Calculated properties

* CdSeTe3Zn3 (R3m): Stillinger-Weber (force field) G_Hill 22.93 GPa, E_VRH 60.09 GPa, elastic stiffness c11 83.49 GPa, elastic stiffness c12 36.72 GPa, elastic stiffness c13 35.90 GPa, elastic stiffness c33 91.00 GPa